Calculated properties

Ba4Hf3TiO12 (space group Amm2); r²SCAN (remark: signs depend on the cell's orientation); electrons' part of the Pockels coefficient (r51) 0.48 pm/V; electrons' part of the Pockels coefficient (r33) 0.55 pm/V; electrons' part of the Pockels coefficient (r13) 0.46 pm/V; electrons' part of the Pockels coefficient (r42) 0.03 pm/V; electrons' part of the Pockels coefficient (r23) 0.03 pm/V
zinc beryllium sulfide (ZnBeS2) (space group I-42d); r²SCAN (remark: signs depend on the cell's orientation); electrons' part of the Pockels coefficient (r63) -0.86 pm/V; electrons' part of the Pockels coefficient (r41) -0.88 pm/V
BaYSi4N7 (space group P6_3mc); r²SCAN (remark: signs depend on the cell's orientation); electrons' part of the Pockels coefficient (r33) 1.07 pm/V; electrons' part of the Pockels coefficient (r13) -0.48 pm/V; electrons' part of the Pockels coefficient (r51) -0.48 pm/V
TiP2S6 (space group R3); r²SCAN and r²SCAN+rVV10 (remark: signs depend on the cell's orientation); electrons' part of the Pockels coefficient (r22) -2.00 pm/V; electrons' part of the Pockels coefficient (r41) 0.00 pm/V; electrons' part of the Pockels coefficient (r13) 0.07 pm/V; electrons' part of the Pockels coefficient (r33) -0.18 pm/V; electrons' part of the Pockels coefficient (r11) -0.02 pm/V; electrons' part of the Pockels coefficient (r51) 0.12 pm/V
Na2S4O6·2H2O (space group C2); r²SCAN (remark: signs depend on the cell's orientation); electrons' part of the Pockels coefficient (r43) 0.18 pm/V; electrons' part of the Pockels coefficient (r63) 0.18 pm/V; electrons' part of the Pockels coefficient (r41) 0.19 pm/V; electrons' part of the Pockels coefficient (r12) 0.08 pm/V; electrons' part of the Pockels coefficient (r32) 0.18 pm/V; electrons' part of the Pockels coefficient (r61) 0.07 pm/V
indium aluminum arsenide (InAl3As4) (space group P-43m); r²SCAN (remark: signs depend on the cell's orientation); electrons' part of the Pockels coefficient (r41) -1.98 pm/V
magnesium zinc telluride (MgZnTe2) (space group Pmn2_1); r²SCAN and r²SCAN+rVV10 (remark: signs depend on the cell's orientation); electrons' part of the Pockels coefficient (r13) 2.76 pm/V; electrons' part of the Pockels coefficient (r51) 2.81 pm/V; electrons' part of the Pockels coefficient (r23) -2.57 pm/V; electrons' part of the Pockels coefficient (r42) -2.55 pm/V; electrons' part of the Pockels coefficient (r33) 0.13 pm/V
Sr4BiNTe (space group I4mm); r²SCAN and r²SCAN+rVV10 (remark: signs depend on the cell's orientation); electrons' part of the Pockels coefficient (r13) -1.05 pm/V; electrons' part of the Pockels coefficient (r33) -1.15 pm/V; electrons' part of the Pockels coefficient (r51) -1.14 pm/V